First-principles data

RPA+ on r²SCAN's orbitals gives F migration by the vacancy mechanism in HfSiO4 (zircon-type, on O's site, paired with a vacancy of O, charge +1) (remark: this method missed its lab check) an activation energy for 3D migration of 4.36 eV.

HSE06 predicts that Mg_i diffusion in rutile TiO2 (q = +2) (remark: this method missed its lab check) has a migration energy E_m parallel to [0 0 1] of 0.37 eV.

HSE06 predicts that Ni_i diffusion in garnet Al5Y3O12 (q = +2, unpaired electrons: 2) (remark: this method missed its lab check) has an activation energy for 3D migration of 0.86 eV.